Simulation summary

crystal	symmetry	case	theory	remark	result	experiment
B1 La1 O5 Te1	Pbca	-	DFT-r2SCAN	-	quadrupole coupling size (B) 2.56 MHz; highest NQR line (B) 1.31 MHz; field gradient Vzz (Te) -53.8 ×10²¹ V/m²; field gradient's asymmetry (Te) 0.53	-
Ca2ZnAsP	P21/m	-	DFT-r2SCAN	-	energy above hull 56 meV/atom; cohesive energy 3.48 eV/atom; density 3.62 g/cm³	-
K2 S4 Si1 Zn1	I$\bar{4}$	-	DFT-r2SCAN	-	lowest optical phonon at the zone centre (negative if imaginary) 68.43 cm⁻¹; mean electronic relative permittivity 4.075; long-wavelength refractive index (mean over directions) 2.019; birefringence (extraordinary less ordinary index) -0.075	-
CuAu-I GaAlAs$_{2}$	-	O$_\text{As}$, in the growth that favours it most	r2SCAN with HSE06 band edges	-	formation energy with Fermi level at valence band top (charge +1) 1.87 eV; formation energy with Fermi level at valence band top (charge -1) 4.01 eV; formation energy with Fermi level at valence band top (charge -2) 5.92 eV; formation energy with Fermi level at valence band top (charge -3) 8.55 eV	-
C1 N1 Th1	C2/m	-	DFT-r2SCAN	-	shear modulus 36.7 GPa; Young's modulus 98.9 GPa; Poisson ratio 0.35; density 8.42 g/cm³; hydrostatic bulk modulus 92.4 GPa; universal anisotropy index 2.4	-
Li2Co3MnO8	C2/m	-	r2SCAN+U	-	distance to the next valence band of its spin 0.08 eV	-
Gd4 O12 Zr3	P$\bar{1}$	at 600 K	DFT-r2SCAN	-	cubic forces at classical thermal displacements percent of harmonic 20; four phonon percent of heat carrying phonons scattering 7; tunnelling percent of conductivity 22	-
2H-molybdenum(IV) selenide	P6$_{3}$/mmc	Se 3d XPS peak, reference: 2H-NbSe2, in space group 194	DFT-r2SCAN	-	binding energy from the valence band top 53.96 eV; binding energy shift 0.86 eV; initial state part of the shift 0.56 eV; screening part of the shift 0.30 eV	-
Ba4 Sr1 Te5	R$\bar{3}$m	at 600 K	r2SCAN+rVV10	-	frequency below which heat is carried (50%) 49 cm-1; frequency below which heat is carried (90%) 85 cm-1	-
O1 Sc6	P$\bar{3}$1m	-	r2SCAN+rVV10	-	width of the hyperbolic range of photon energy 0.00 eV; chroma C* 4; lightness L* 78; redness a* -4; yellowness b* 2; least plasma energy over polarisations 1.53 eV	-
NaFeMo2O8	C2/c	-	r2SCAN+U	-	highest phonon frequency 981 cm-1; mean phonon frequency 371 cm-1; Debye temperature of the mean phonon frequency 712 K; widest phonon gap 293 cm-1; zero point energy 69.1 meV/atom; isochoric specific heat at 298 K 0.565 J/(g K)	-
zinc-blende gallium monoarsenide	F$\bar{4}$3m	Si$_\text{Ga}$–Vac$_\text{As}$ pair	DFT-r2SCAN	Si_Ga–v_As(-1) can rearrange into a lower defect; Si_Ga–v_As(-2) can rearrange into a lower defect; Si_Ga–v_As can rearrange into a lower defect; at or just beyond a band edge in HSE06	transition level above valence band (-1/-2) 1.19 eV	-
Ac1 S1 Se1	P2$_{1}$/c	-	r2SCAN+rVV10	-	field gradient Vzz (Ac) -12.3 ×10²¹ V/m²; field gradient's asymmetry (Ac) 0.56; field gradient Vzz (Se) 46.8 ×10²¹ V/m²; field gradient's asymmetry (Se) 0.07; field gradient Vzz (S) -2.89 ×10²¹ V/m²; field gradient's asymmetry (S) 0.69	-
amorphous Si94Zn6 oxide	-	-	r2SCAN+rVV10	a learned potential made the glass; the cells have voids; this method failed its lab check; its conductivities tend to be low	Allen-Feldman thermal conductivity at 300 K 0.889 W/(m K); thermal diffusivity at 300 K 0.536 mm²/s	-
Ca2BiGaO6	P21/c	-	DFT-r2SCAN	-	quadrupole coupling size (Bi) 49.0 MHz; highest NQR line (Bi) 7.65 MHz; field gradient Vzz (Ga) -0.69 ×10²¹ V/m²; field gradient's asymmetry (Ga) 0.62; quadrupole coupling size (Ga) 2.83 MHz; highest NQR line (Ga) 1.51 MHz	-
yttrium fluoride (001)–nickel (111) interface	-	-	r2SCAN+rVV10 with HSE06 band edges	-	electron barrier 4.34 eV	-
Au1 Cu3 Pd2	P4/mmm	-	DFT-r2SCAN	-	states at the Fermi level per eV per atom of its element (Pd 4d) 0.20; states at the Fermi level per eV per atom of its element (Cu 3d) 0.12; states at the Fermi level per eV per atom of its element (Au 5d) 0.054	-
magnesium monosulfide (MgS)	R3m	Fe$_\text{Mg}$, site 3a at 0 0 0	r2SCAN with HSE06 band edges	-	transition level above valence band (+1/0) 1.80 eV; transition level below conduction band (+1/0) 2.73 eV; transition level above valence band (0/-1) 4.05 eV; transition level below conduction band (0/-1) 0.48 eV	-
beryllium telluride (BeTe)	P4$_{2}$/mnm	+2% uniaxial strain along [110]	DFT-PBEsol	-	lowest optical phonon at the zone centre (negative if imaginary) 24.59 cm⁻¹; mean electronic relative permittivity 7.137; long-wavelength refractive index (mean over directions) 2.671	unstrained BeTe (F-43m): refractive index = 2.65 (at 589 nm); unstrained BeTe (zinc blende, F-43m): electronic permittivity = 7 (298 K, infrared reflection)
O6 Sb1 Sc1 Sr2	C2/m	-	MACE-MPA-0 (machine-learned potential)	-	lowest optical phonon at the zone centre (negative if imaginary) 63.51 cm⁻¹	-
CmFe2	Fd-3m	-	DFT-r2SCAN	-	computed band gap 0.0 eV	-
Mg1 O4 Zn3	Cm	-	r2SCAN's bands fitted to HSE06's (with spin-orbit coupling)	-	band gap of the bands used, in HSE06 with spin-orbit coupling 3.10 eV	-
F6 Fe1 Sn1	P$\bar{1}$	-	GW (G0W0 from r2SCAN)	-	computed least direct gap 3.26 eV; computed band gap with spin-orbit coupling 3.26 eV; quasiparticle weight at valence top 0.70; quasiparticle weight at conduction bottom 0.85	-
CrMn2Co	Fm-3m	-	DFT-r2SCAN	-	bulk modulus 113 GPa	-
Ir1 Li2 Mg1	P4/mmm	-	DFT (LDA)	doubtful	density of states within about 0.2 eV of the Fermi level 0.448 states/eV per atom; mean Fermi velocity 5.607 10⁵ m/s	-
Pt2 Rb1 S3	R$\bar{3}$m	Vac$_\text{S}$	DFT-HSE06	-	transition level above valence band (-1/-2) 2.17 eV; transition level below conduction band (-1/-2) 0.00 eV	-
cubic thorium diphosphate	-	(210) surface plane, terminated by half a plane of ThO over O, from the bulk band edges	DFT-r2SCAN	-	surface electron affinity 1.7 eV	-
Ni1 Pd1 Te3	Cmc2$_{1}$	-	DFT-r2SCAN	-	mean Bader basin volume (Ni) 13.0 Å³; mean Bader basin volume (Pd) 17.9 Å³; mean Bader basin volume (Te) 27.4 Å³	-
La2YRhO6	P21/c	-	DFT-r2SCAN	-	electron Frohlich coupling 2.47; electron polaron binding 141 meV; mean longitudinal polar phonon 55 meV	-
Fe2Ni7	P-62m	-	DFT-r2SCAN	-	volume 11 Å³ per atom	-
D022 titanium trialuminide	-	-	DFT-r2SCAN	-	colour CIELAB (L*) 79; colour CIELAB (a*) -5; colour CIELAB (b*) 2; colour CIELAB (C*) 6	-
Ba3 S4 Sn1	Pmm2	-	DFT-HSE06	-	computed least direct gap 1.29 eV; computed band gap with spin-orbit coupling 1.27 eV; computed least direct gap with spin-orbit coupling 1.27 eV	-